DFT results

crystal; symmetry; theory; result
AgAu2Cl9K3; P-3m1; r2SCAN+rVV10; "silver 4d density of states at the Fermi energy per eV per silver atom 0.21; gold 5d density of states at the Fermi energy per eV per gold atom 0.34; chlorine 3p density of states at the Fermi energy per eV per chlorine atom 0.14"
Cu3MnZn6; P2_1/m; DFT-r2SCAN; "manganese 3d density of states at the Fermi energy per eV per manganese atom 0.59; copper 3d density of states at the Fermi energy per eV per copper atom 0.070; zinc 3d density of states at the Fermi energy per eV per zinc atom 0.007"
GaMn4V; C2/m; DFT-r2SCAN; "vanadium 3d density of states at the Fermi energy per eV per vanadium atom 0.38; manganese 3d density of states at the Fermi energy per eV per manganese atom 0.39; gallium 4s density of states at the Fermi energy per eV per gallium atom 0.047; gallium 4p density of states at the Fermi energy per eV per gallium atom 0.24"
BiN4U3; P4/mmm; DFT-r2SCAN; "bismuth 6s density of states at the Fermi energy per eV per bismuth atom 0.003; bismuth 6p density of states at the Fermi energy per eV per bismuth atom 0.17; uranium 6d density of states at the Fermi energy per eV per uranium atom 0.046; uranium 5f density of states at the Fermi energy per eV per uranium atom 0.72; nitrogen 2p density of states at the Fermi energy per eV per nitrogen atom 0.026"
Al2GaZn5; Pbam; DFT-r2SCAN; "zinc 3d density of states at the Fermi energy per eV per zinc atom 0.011; gallium 4s density of states at the Fermi energy per eV per gallium atom 0.090; gallium 4p density of states at the Fermi energy per eV per gallium atom 0.27; aluminum 3p density of states at the Fermi energy per eV per aluminum atom 0.32"
La6MgCo2; C2/m; DFT-r2SCAN; "lanthanum 5d density of states at the Fermi energy per eV per lanthanum atom 0.74; lanthanum 4f density of states at the Fermi energy per eV per lanthanum atom 0.085; cobalt 3d density of states at the Fermi energy per eV per cobalt atom 0.49"
ordered Hf0.5Ti1.5Mn; P4/mmm; DFT-r2SCAN; "hafnium 5d density of states at the Fermi energy per eV per hafnium atom 1.07; titanium 3d density of states at the Fermi energy per eV per titanium atom 1.14; manganese 3d density of states at the Fermi energy per eV per manganese atom 0.94"
NdFe4B4; P42/n; DFT-r2SCAN; "neodymium 5d density of states at the Fermi energy per eV per neodymium atom 0.34; iron 3d density of states at the Fermi energy per eV per iron atom 0.74; boron 2p density of states at the Fermi energy per eV per boron atom 0.084"